## tetragonal HfW8Ga (P4mm, tetragonal)
DFT (PBE) results
unit-cell volume (Z = 1): 165.1 Å³

## MoPt2-type VPt2
hybrid DFT (HSE06) results
unit-cell volume: 87.78 Å³
number of formula units Z: 2

## Hf2MoCo (P4/mmm)
DFT (r2SCAN) results
unit-cell volume (Z = 1): 67.68 Å³

## ScBiS2 (C2/c)
hybrid DFT (HSE06) results
unit-cell volume: 393.8 Å³
number of formula units Z: 4

## monoclinic AgLaSe2 (P21/c, monoclinic)
DFT (r2SCAN) results
unit-cell volume (16 atoms): 407.2 Å³

## cubic HfO2 (Fm-3m)
vdW-DF-cx+U results
unit-cell volume (12 atoms): 127.5 Å³

## monoclinic AlNbO4 (P21/c, monoclinic)
DFT (r2SCAN) results
unit-cell volume: 124.3 Å³
number of formula units Z: 2

## antifluorite Na2Te
HSEsol results
unit-cell volume (12 atoms): 378.4 Å³

## cubic LiCo2P (Fm-3m, cubic)
DFT (PBE) results
unit-cell volume: 154.9 Å³
number of formula units Z: 4

## LiVIrAl (F-43m)
DFT-LDA results
unit-cell volume: 203.5 Å³
number of formula units Z: 4

## tetragonal ordered Ta0.5Nb0.5C (P4/mmm, tetragonal)
DFT (PBE) results
unit-cell volume: 44.90 Å³
number of atoms in the cell: 4

## orthorhombic Ca2ThO4 (Cmcm, orthorhombic)
r2SCAN+rVV10 results
unit-cell volume (Z = 4): 406.0 Å³
volume per atom: 14.50 Å³

## triclinic Zn4Sn4O11 (P1, triclinic)
DFT (r2SCAN) results
unit-cell volume (19 atoms): 220.6 Å³

## monoclinic CoTeO4 (P21/c, monoclinic)
PBE+U results
unit-cell volume (12 atoms): 139.1 Å³

## MgSnGe2O7 (C2)
DFT (r2SCAN) results
unit-cell volume: 268.8 Å³
number of formula units Z: 2

## tetragonal Mg4S2SeTe (P-4m2, tetragonal)
DFT (r2SCAN) results
unit-cell volume: 207.6 Å³
number of formula units Z: 1

## tetragonal V4Cr (I4/m, tetragonal)
DFT (r2SCAN) results
unit-cell volume: 128.3 Å³
number of formula units Z: 2
volume per atom: 12.83 Å³

## tetragonal BaCaMn2O6 (P4/mmm, tetragonal)
CHGNet 0.3.0 (machine-learned potential) results
remark: not the ground state
unit-cell volume: 120.1 Å³
number of formula units Z: 1
volume per atom: 12.01 Å³

## triclinic AlPTe2Se2 (P1, triclinic)
hybrid DFT (HSE06) results
unit-cell volume: 185.1 Å³
number of formula units Z: 1

## rhombohedral TaV2MoSe6 (R3, rhombohedral)
SevenNet-0 (machine-learned potential) results
unit-cell volume (hexagonal axes, Z = 3): 611.0 Å³

## orthorhombic W3Ni4Pt2 (Immm, orthorhombic)
revTPSS results
unit-cell volume: 234.5 Å³
number of atoms in the cell: 18

## trigonal Sr2RhC2 (P-3m1, trigonal)
DFT (r2SCAN) results
unit-cell volume (5 atoms): 104.8 Å³

## rhombohedral CaBi2SnO6 (R-3, rhombohedral)
DFT (PBE) results
unit-cell volume (hexagonal axes): 467.2 Å³
number of formula units Z: 3

## lacunar spinel Mo4AlS8 (F-43m, cubic)
DFT (PBEsol) results
unit-cell volume (52 atoms): 902.0 Å³

## MgYCuP2 (P3m1)
MS-B86bl results
unit-cell volume: 95.87 Å³
number of atoms in the cell: 5
volume per atom: 19.17 Å³

## In3Al3N5As (Cm)
DFT (r2SCAN) results
unit-cell volume: 349.6 Å³
number of atoms in the cell: 24

## Rb2CoI4 (I-42m)
r2SCAN+U+rVV10 results
unit-cell volume: 580.0 Å³
number of atoms in the cell: 14

## monoclinic Cs2KInI4 (P2/m, monoclinic)
DFT (PBEsol) results
unit-cell volume: 384.2 Å³
number of atoms in the cell: 8

## tetragonal HgP2 (I4122, tetragonal)
r2SCAN+rVV10 results
unit-cell volume (12 atoms): 265.3 Å³

## monoclinic Hf2SnS5Se (Cm, monoclinic)
PET-OMat-S+D3(BJ) (machine-learned potential) results
unit-cell volume: 406.7 Å³
number of formula units Z: 2

## monoclinic Ba6As2NSe (P21/c, monoclinic)
r2SCAN+rVV10 results
unit-cell volume: 702.0 Å³
number of formula units Z: 2
volume per atom: 35.10 Å³

## half-Heusler MgCuSb
LAK results
unit-cell volume (Z = 4): 245.3 Å³